DFT results

CaMg5Ag2 (Immm, no. 71) / r²SCAN / hull distance: 38 meV atom⁻¹ / E_coh: 2.18 eV atom⁻¹ / electronic density of states at the Fermi level N(E_F): 0.44 per eV per atom / bare Sommerfeld coefficient: 8.32 mJ/(mol K²) / volumetric mass density: 3.35 g/cm3
La2PtN2 (I4/mmm, no. 139) / r²SCAN / hull distance: 0.0 meV atom⁻¹ / E_coh: 6.06 eV atom⁻¹ / electronic density of states at the Fermi level N(E_F): 0.03 per eV per atom / bare Sommerfeld coefficient: 0.35 mJ/(mol K²) / volumetric mass density: 9.31 g/cm3 / SOC-corrected formation energy: -1.423 eV atom⁻¹
ordered CaMg0.5Cd1.5Sb2 (Cm, no. 8) / PET-OMAD-S (machine-learned potential) / α_V/3 (300 K): 17.20 ppm/K / Grüneisen coefficient at a temperature of 300 K: 1.517 / isobaric heat capacity at 300 K: 123.75 J/(mol K) / entropy at 298.15 K: 216.90 J/(mol K)
CoVS3 (P21/m), (100) surface, 5.8 Å film / PBEsol+DMFT / linear specific heat coefficient γ: 23.780 mJ/(mol K²)
LaSc2MgPd4 (R-3m, no. 166) / r²SCAN / hull distance: 58 meV atom⁻¹ / E_coh: 4.56 eV atom⁻¹ / electronic density of states at the Fermi level N(E_F): 0.66 per eV per atom / bare Sommerfeld coefficient: 12.40 mJ/(mol K²) / volumetric mass density: 7.11 g/cm3
K3ZnH5 (I4/mcm, no. 140) / r²SCAN / heat capacity at constant volume (50 K): 52.2 J/(mol K) / heat capacity at constant volume (100 K): 90.0 J/(mol K) / heat capacity at constant volume (200 K): 124.2 J/(mol K) / heat capacity at constant volume (298 K): 148.5 J/(mol K) / heat capacity at constant volume (600 K): 189.0 J/(mol K) / heat capacity at constant volume (1000 K): 207.9 J/(mol K)
Ba5YO6 (C2/m, no. 12) / r²SCAN / hull distance: 33 meV atom⁻¹ / E_coh: 5.47 eV atom⁻¹ / electronic density of states at the Fermi level N(E_F): 0.16 per eV per atom / bare Sommerfeld coefficient: 4.7 mJ/(mol K²) / volumetric mass density: 6.16 g/cm3
V6MnAl (Pm-3) / r²SCAN / hull distance: 54 meV atom⁻¹ / E_coh: 4.50 eV atom⁻¹ / electronic density of states at the Fermi level N(E_F): 0.49 per eV per atom / bare Sommerfeld coefficient: 9.20 mJ/(mol K²) / volumetric mass density: 6.04 g/cm3
melt-quenched amorphous Ge50S39Si11 / r²SCAN+rVV10 (remark: a learned potential made the glass) / phonon contribution to the entropy at 300 K: 3.72 k_B per atom / ZPE: 40.8 meV atom⁻¹
L10 MnPd (P4/mmm, no. 123) / r²SCAN / heat capacity at constant volume (50 K): 12.6 J/(mol K) / heat capacity at constant volume (100 K): 32.2 J/(mol K) / heat capacity at constant volume (200 K): 44.2 J/(mol K) / heat capacity at constant volume (298 K): 47.2 J/(mol K) / heat capacity at constant volume (600 K): 49.2 J/(mol K) / heat capacity at constant volume (1000 K): 49.6 J/(mol K)
Zn(NH3)CO3 (Pna2_1, no. 33) / r²SCAN+rVV10 / entropy of lattice vibrations at 50 K: 16.2 J/(mol K) / entropy of lattice vibrations at 100 K: 45.0 J/(mol K) / entropy of lattice vibrations at 200 K: 96.3 J/(mol K) / entropy of lattice vibrations at 298 K: 137.7 J/(mol K) / entropy of lattice vibrations at 600 K: 233.1 J/(mol K) / entropy of lattice vibrations at 1000 K: 321.3 J/(mol K)
LiCa6Ni2 (Immm) / PBEsol+DMFT at 600 K with a fixed double counting / DMFT magnetic-ion character of the band-edge states (lesser of the two edge values, 0 if there is no gap or a broad band defines it): 0.00 % / electronic heat capacity coefficient by DMFT: 15.84 mJ/(mol K²)